DFT results

| Formula | Space group | Functional | Total magnetic moment [μB/formula unit] |
|---|---|---|---|
| calcium manganese tungsten oxide (Ca2MnWO6) | R3, no. 146 | HSE | 0.00 |
| Co6AlGe | P4/mmm | r²SCAN | 9.18 |